Formula  Space group  Method  Unit cell volume [Å³]  Number of formula units Z  Volume per atom [Å³]
YTiGe  P4/nmm  PET-OMat-S (machine-learned potential)  126.4  2  21.06